First-principles data

Ca6TeI10 (P-1) was studied in r2SCAN+rVV10, where its magnetic moment equals 0.00 μB per formula unit.